[r2SCAN+rVV10] C₂₄H₂₀Cd₂Cl₂N₁₂O₂ [P-1]: unit-cell volume (Z = 1) = 698.1 Å³
[PBEsol] Ca2YS3 [P-3m1]: cell volume (6 atoms) = 128.7 Å³
[r2SCAN] Ir₃PtGa₄ [P4/mmm]: volume of the unit cell = 113.0 Å³, number of atoms in the cell = 8
[PBEsol] K₂PdC₂ [P-3m1]: unit cell volume (Z = 1) = 116.1 Å³
[HSE06] Pb₄O₇ [P-1]: unit cell volume (22 atoms) = 395.1 Å³, volume per atom = 17.96 Å³
[HSE06] tetragonal LuO(OH): unit cell volume (16 atoms) = 159.4 Å³
[r2SCAN] Y₂Ni₂In [P4/mbm]: volume of the unit cell (10 atoms) = 198.8 Å³, volume per atom = 19.88 Å³
[non-SCC DFTB (tight binding)] 3C-SiC [F-43m]: conventional cell volume = 84.27 Å³, number of atoms in the cell = 8
[PET-OMat-S (machine-learned potential)] VAu [R-3m]: unit cell volume (hexagonal axes) = 94.35 Å³, number of atoms in the cell = 6
[B3LYP] CsLu7S11 [Cmce]: volume of the conventional unit cell = 4048 Å³, number of formula units Z = 8, volume per atom = 26.63 Å³
[r2SCAN] Fe3Rh3Pd2 [Immm]: cell volume V = 222.4 Å³, number of atoms in the cell = 16
[r2SCAN-L] La₃AlO [Pm-3m]: unit cell volume (5 atoms) = 127.3 Å³
[r2SCAN] double perovskite Sr₂InNbO₆ [P2₁/c]: conventional cell volume (Z = 2) = 268.6 Å³
[r2SCAN+D3(BJ)] MgH₄O₂Cl₂ [C2/m]: unit cell volume = 219.5 Å³, number of atoms in the cell = 18, volume per atom = 12.19 Å³
[MACE-MPA-0+D3(BJ) (machine-learned potential)] Bi₄Sb₂Te₉ [C2/m]: unit-cell volume = 995.1 Å³, number of formula units Z = 2, volume per atom = 33.17 Å³
[r2SCAN] ZnPdCuSn [I-4m2]: conventional cell volume = 123.3 Å³, number of formula units Z = 2, volume per atom = 15.41 Å³